Q: What does evGW0 give for CdGa<sub>2</sub>SnAs<sub>4</sub> (I-42m, #121)?
A: The calculated band gap is 0.63 eV.

Task: estimate the r2SCAN shifted to the HSE06 gap result for BaAgCuF<sub>6</sub> (P312, #149).
Answer: calculated onset above band gap 0.04 eV, onset of direct absorption at 10 per μm 1.53 eV and direct absorption at 589 nm 0.00 per μm

Task: estimate the HSE result for NaNb13O33 (C2/m).
Answer: calculated least direct gap 3.64 eV and calculated band gap with spin-orbit coupling 3.18 eV

Task: estimate the r2SCAN+rVV10 result for La<sub>4</sub>Te<sub>2</sub>SeS (P2/m, #10).
Answer: shear modulus 33.1 GPa, Young's modulus 85.6 GPa, Poisson ratio 0.29, density 6.35 g/cm³, hydrostatic bulk modulus 68.6 GPa and universal anisotropy index 2.9